DFT results

Calculations on Y2Ni2In3 (space group C2/m) with r²SCAN yield an yttrium 4d occupation number per atom of 2.1, a barycentre of the filled part of the Y 4d band referenced to the Fermi energy of -2.01 eV, a nickel 3d occupation number per atom of 8.9, a barycentre of the filled part of the Ni 3d band referenced to the Fermi energy of -1.75 eV, an indium 5s occupation number per atom of 1.1 and a barycentre of the filled part of the In 5s band referenced to the Fermi energy of -6.12 eV. Calculations on LiAg2AsSe4 (space group I-4) with r2SCAN+rVV10 yield a silver 4d occupation number per atom of 9.8, an occupied Ag 4d band center relative to the valence band maximum of -3.30 eV, an arsenic 4s occupation number per atom of 1.5, an occupied As 4s band center relative to the valence band maximum of -12.58 eV, an arsenic 4p occupation number per atom of 2.8 and a selenium 4p occupation number per atom of 4.7.